## Ni(VO)2(PO4)2 in P2_1/c, no. 14
r²SCAN+U results
rms displacement u_rms of Ni along [100] at T = 298 K: 0.070 Å
RMS atomic displacement (Ni, b axis, 298 K): 0.066 Å
root mean square atomic displacement (Ni, ∥ c, 298 K): 0.074 Å
rms displacement u_rms of V along [100] at T = 298 K: 0.061 Å
RMS atomic displacement (V, b axis, 298 K): 0.062 Å
root mean square atomic displacement (V, ∥ c, 298 K): 0.066 Å